Simulation summary

amorphous Si–Al–Ti–O–N (26.9 at.% Si, 7.6 at.% Al, 1.8 at.% Ti, 52.8 at.% O and 10.8 at.% N)
functional: a learned potential
mass density: 2.503 g/cm3
atomic density: 73.675 atoms/nm³
mean coordination number (CN) of cations: 4.054

Pu2TcH6 [Fm-3m]
functional: r²SCAN
Pu atomic magnetic moment μ(Pu): 4.87 Bohr magnetons
Tc atomic magnetic moment μ(Tc): -0.13 Bohr magnetons

trigonal O1 Zn1 [P3m1], +3.6% (0001) biaxial strain
functional: r²SCAN+D3(BJ)
conduction-band effective mass: 0.18 m₀
lab value: unstrained O1 Zn1 (hexagonal, P63mc): electron mass = 0.27 m_e (300 K)

CoPd2Be15 [P3m1]
functional: r²SCAN
ρ: 4.38 g/cm3
signed distance to the hull of all other phases (positive above): -9 meV atom⁻¹
atomisation energy per atom: 4.16 eV/atom
density of states at the Fermi level: 0.11 per eV per atom